Calculated properties

HSE predicts that AgCu2SiS4 [I-42m] has a max abs(m) in Cu atomic spheres of 0.17 μB.
r²SCAN predicts that Co3PdSb8 [P2/m] has a Sb 5p electron count per atom (filled states) of 3.3 and a Sb 5p-band center vs. EF (occupied states) of -3.18 eV.
r²SCAN+rVV10 predicts that Pnma YF3(101) on Fd-3m Ge(111) has a work of separation per unit area of 0.61 J/m^2, a d_min (film–substrate) of 1.89 Å and an interface dipole of -0.69 eV.
r²SCAN predicts that the point defect Sb_Se (site 3 of 7) in S1 Se7 Ta2 W2 [P3m1] (1 in 21) has an average DOS within approximately ±0.4 eV of the Fermi level of 0.482 states/eV per atom.
LMBJ predicts that CaAl2Te4 [I422] has a me* of 0.32 mₑ.
LDA gives Co3 Mn5 Ta3 Zn1 [P3m1] a magnetization M of 0.00 μB per atom.
HSE predicts that O1 Sc6 Zn2 [Fm3̄m] has a lowest Γ-point phonon frequency excluding acoustic modes (imaginary reported as negative) of -64.45 1/cm.
r²SCAN gives the dilute point defect Sr_Mo in WC-type molybdenum mononitride [P6̄m2] (remark: with a chemical potential of 0.0 eV for the replaced atom) a heat of solution with respect to the pure elemental solute of 0.94 eV.
r²SCAN gives Mn1 Mo5 [Cmmm] (remark: not the ground state) an incompressibility of 227 GPa.
HSE gives the V_Ge-Si_Ge associate in rutile germanium dioxide (remark: the host may rearrange around Si_Ge–v_Ge(0); Si_Ge–v_Ge can rearrange into a lower defect) a metastable charge-state transition level (0/−) referenced to the VBM of 1.71 eV and a metastable charge-state transition level (0/−) under the CBM of 2.03 eV.
r²SCAN predicts that Nb3 Ta3 Ti1 [P2₁/m] has a mean Ti Bader volume of 11.8 Å³, a mean Ta Bader volume of 19.2 Å³ and a mean Nb Bader volume of 18.6 Å³.
r²SCAN gives L21 Ni₂TaGa a nearest-neighbour bond length d(Ni–Ga) of 2.56 Å and a nearest-neighbour bond length d(Ni–Ta) of 2.56 Å.